With DFT (PBE), we obtain for W [Im-3m] an elastic constant C44 of 143.8 GPa, a Poisson's ratio (Hill average) of 0.290, a longitudinal speed of sound in a polycrystal of 5.165 km/s, a transverse speed of sound in a polycrystal of 2.809 km/s and an elastic Debye temperature of 369.1 K. As measured, it has a C44 of 160.72 GPa (bcc, single crystal, 300 K), a Poisson's ratio of 0.278 (treated as isotropic solid), a longitudinal speed of sound of 5220 m/s (298 K, annealed), a transverse speed of sound of 2.9092 km/s and a Debye temperature of 315 K (calorimetric, fit at T near theta/2).

Calculations on AsI3Ra3 [Pmmm, #47] (compare: mixture) with RPBE yield a band gap in RPBE of 1.42 eV.

Calculations on BeB2C2 [Pmmn] with r2SCAN meta-GGA yield a density of 2.33 g/cm³ and a cohesive energy of 6.43 eV/atom.

With PET-OMat-S+D3(BJ) (machine-learned potential), we obtain for an isolated sheet of α-dibismuth triselenide (1L nanosheet) a cleavage energy of 0.36 J/m².

Calculations on NaBiCo2O6 [R3] with HSE06 hybrid DFT yield a calculated band gap of 0.74 eV.

Calculations on MgO2V [R-3m, #166] with HSE06 hybrid DFT yield a calculated least direct gap of 3.53 eV.

With DFT (PBEsol), we obtain for Pb3SnRu2O9 [P4/mmm] (+4.5% biaxial strain in the (001) plane, other dimensions held) a calculated band gap of 0.00 eV.

With r²SCAN+rVV10, we obtain for the (0001) surface of Cl6Li2Pt [R-3, #148] a surface semilocal ionisation energy of 7.83 eV and a surface semilocal electron affinity of 5.38 eV.

With DFT (PBEsol), we obtain for In5Sn [R32, #155] a lowest optical phonon at the zone centre (negative if imaginary) of 21.61 cm⁻¹.

Calculations on CdSeO3 [Pnma] with DFT (PBE) yield a net moment of 0.00 μB per atom.

Calculations on Co6TiW [P-6m2, #187] with DFT (PBEsol) yield a volume of 11.1 Å³ per atom.

With DFT (PBE), we obtain for La2OsI2 [P-3m1] a volume of 38.3 Å³ per atom.